formula  space group  case  theory  remark  result
CuZn2AlTe4  I-42m  -  r²SCAN+rVV10  -  mean Bader charge (Cu) 0.22 e; mean Bader charge (Zn) 0.58 e; mean Bader charge (Al) 1.99 e; mean Bader charge (Te) -0.84 e
CsCr5S8  C2/m  -  DFT (r2SCAN)  -  rms displacement at 298 K (S, a) 0.080 Å; rms displacement at 298 K (S, b) 0.076 Å; rms displacement at 298 K (S, c) 0.082 Å
Ca3SeS2  P-3m1  N-for-S substitution (N_S), in the growth regime where the defect forms most readily  r²SCAN with HSE06 band edges  -  formation energy with Fermi level at valence band top (charge +2) 1.02 eV; formation energy with Fermi level at valence band top (charge 0) 1.87 eV; formation energy with Fermi level at valence band top (charge -1) 2.91 eV
crystalline Hf3MoN4 on amorphous Al2O3 with 4.5 O/nm² between them  -  -  DFT (r2SCAN)  a learned potential made the glass  work function of the parted electrode 5.467 eV
CsGaSe2-mC64  -  -  the study of doping limits (r²SCAN, against HSE06's band edges)  -  p-type doping limit above the valence-band top -0.17 eV; n-type doping limit below the conduction-band bottom 0.05 eV; higher doping limit 0.05 eV
PrRu2B2  Fddd  -  DFT (r2SCAN)  -  colour CIELAB (L*) 77; colour CIELAB (a*) 2; colour CIELAB (b*) 3; colour CIELAB (C*) 4
Pt2B  Fm-3m  -  DFT (r2SCAN)  -  colour CIELAB (L*) 79; colour CIELAB (a*) 0.00; colour CIELAB (b*) -2; colour CIELAB (C*) 2
BaAg2Zn5  Immm  -  DFT (r2SCAN)  -  mean Bader charge (Ba) 1.24 e; mean Bader charge (Ag) -0.59 e; mean Bader charge (Zn) -0.01 e